First-principles data

We ran DFT (r2SCAN) on Si4Ti2WZr (Pm) and found that its volume of the conventional unit cell is 121.7 Å³ and its number of formula units Z is 1.
We ran DFT-PBE on IrO4Pt (Pmmm) and found that its volume of the unit cell is 133.6 Å³, its number of formula units Z is 2 and its volume per atom is 11.13 Å³.
We ran DFT (r2SCAN) on RbReO4 (rubidium perrhenate) (I41/amd) and found that its conventional cell volume is 470.9 Å³, its number of atoms in the cell is 24 and its volume per atom is 19.62 Å³.
When BiGaPSb (Pmm2) is calculated with PET-OMAD-S (machine-learned potential), the volume of the conventional unit cell is 107.9 Å³ and the number of formula units Z is 1.
When ordered Mo0.75W0.25Se2 (Cm) is calculated with MACE-MPA-0+D3(BJ) (machine-learned potential), the unit-cell volume (24 atoms) is 488.4 Å³.
When FrRbSO4 (P3m1) is calculated with DFT (r2SCAN), the unit cell volume is 281.5 Å³ and the number of formula units Z is 2.
We ran OFR2 on AlCuGaRu (F-43m) and found that its unit cell volume (Z = 4) is 209.4 Å³.
When K2TiBrCl5 (I4mm) is calculated with hybrid DFT (HSE06), the unit cell volume is 507.5 Å³ and the number of formula units Z is 2.
We ran DFT-PBEsol on MgNiZn (Imma) and found that its cell volume is 168.5 Å³, its number of atoms in the cell is 12 and its volume per atom is 14.04 Å³.
We ran DFT (r2SCAN) on Li2Mg3S6Sn (C2/m) and found that its conventional cell volume is 428.9 Å³ and its number of atoms in the cell is 24.
We ran DFT (LDA) on CNb2Ti (P63/mmc) and found that its unit cell volume (Z = 2) is 116.4 Å³.
We ran HSEsol on CaV2O6 (calcium metavanadate) (C2/m) and found that its cell volume V is 259.7 Å³, its number of atoms in the cell is 18 and its volume per atom is 14.43 Å³.
When O6Sn2TaZr (R3m) is calculated with OFR2, the cell volume V (hexagonal axes) is 418.3 Å³ and the number of atoms in the cell is 30.
When chalcopyrite AISe (I-42d) is calculated with DFT-PBEsol, the unit cell volume (16 atoms) is 437.1 Å³.
When CuPS (Imm2) is calculated with DFT (r2SCAN), the volume of the unit cell is 206.2 Å³ and the number of atoms in the cell is 12.
We ran r2SCAN+U on NaFePO4 (Pna21) and found that its conventional cell volume is 397.9 Å³, its number of atoms in the cell is 28 and its volume per atom is 14.21 Å³.